Simulation summary

Li2RhGa (F-43m) by PET-OMAD-S (machine-learned potential) → unit cell volume (16 atoms) 206.5 Å³
Pb3SiO5 (P21) by r2SCAN → unit cell volume (18 atoms) 295.9 Å³
W3V5 (P4/mmm, No. 123) by r2SCAN → unit cell volume (Z = 1) 113.7 Å³, volume per atom 14.21 Å³
A-type Ce2O3 by revPBE → unit cell volume 79.10 Å³, number of formula units Z 1
B2 AlFe by r²SCAN+rVV10 → unit cell volume (2 atoms) 25.00 Å³
GeTiN2O (P21, No. 4) by PBEsol → unit cell volume 153.7 Å³, number of atoms in the cell 10
Sr2Si (P21/c, No. 14) by r2SCAN → unit cell volume 442.8 Å³, number of formula units Z 4
AlCuF4 (Cmmm, No. 65) by PBE+D3(BJ) → unit cell volume (12 atoms) 147.0 Å³, volume per atom 12.25 Å³
V4P2O (P-6m2, No. 187) by PET-OMat-S (machine-learned potential) → unit cell volume 101.7 Å³, number of atoms in the cell 7, volume per atom 14.53 Å³
Zn3Au8 (C2/m, No. 12) by r2SCAN → unit cell volume (Z = 2) 365.0 Å³
Mo (P6/mmm, No. 191) by EAM (force field) (remark: doubtful: it relaxed to a cell whose proportions differ from the given one's by over 8%) → unit cell volume (3 atoms) 50.81 Å³
Al5Ni2Ti (Cm, No. 8) by HSE12s → unit cell volume 223.0 Å³, number of atoms in the cell 16, volume per atom 13.94 Å³
NbTiSb (I4/mmm, No. 139) by r2SCAN → unit cell volume 234.3 Å³, number of atoms in the cell 12
Al7Lu2Mg (P-4m2, No. 115) by r2SCAN → unit cell volume 197.7 Å³, number of atoms in the cell 10
InSiPS (P1, No. 1) by r²SCAN+rVV10 → unit cell volume 365.1 Å³, number of formula units Z 4, volume per atom 22.82 Å³
HfSc2Se4 (Cmmm, No. 65) by r2SCAN → unit cell volume 314.9 Å³, number of atoms in the cell 14
BSe (P-3m1, No. 164) by HSE06+D3 → unit cell volume (Z = 2) 66.37 Å³
Sr2H3Cl (P-3m1, No. 164) by r2SCAN → unit cell volume (Z = 1) 101.7 Å³
CaTlI3 (Cmcm, No. 63) by optB86b-vdW → unit cell volume 777.6 Å³, number of formula units Z 4
Sn6Ru4Ba (I-42m, No. 121) by r2SCAN → unit cell volume 483.6 Å³, number of formula units Z 2, volume per atom 21.98 Å³
Tb2Co2I (P63/mmc) by r2SCAN → unit cell volume 233.9 Å³, number of formula units Z 2, volume per atom 23.39 Å³
Ga5Ba5Si (P-6m2, No. 187) by N12 → unit cell volume 313.9 Å³, number of formula units Z 1
HfRh (Cmcm) by PBEsol → unit cell volume 137.7 Å³, number of formula units Z 4, volume per atom 17.22 Å³
PtCo4Nb (F-43m, No. 216) by PBEsol → unit cell volume 289.2 Å³, number of formula units Z 4, volume per atom 12.05 Å³